Within DFT (r2SCAN), Ga₂SiSe (Cm) is found to have an energy relative to the I-42d ordering of 62.09 meV per atom.